{"formula": "SnHfSe4", "sg": "P-42c", "xc": "DFT-HSE06", "theoretical minimum direct band gap [eV]": 1.264}
{"formula": "Ge", "sg": "Pbam", "xc": "DFT-PBEsol", "theoretical minimum direct band gap [eV]": 0.242}
{"formula": "ordered Cd0.2Hg0.4Zn0.4Se(010) surface", "sg": "Imm2", "case": "6.3-Å-thick slab", "xc": "DFT (LDA)", "theoretical minimum direct band gap [eV]": 0.974}
{"formula": "In2H2O2SeS", "sg": "Pm", "xc": "DFT-r2SCAN", "theoretical minimum direct band gap [eV]": 1.458}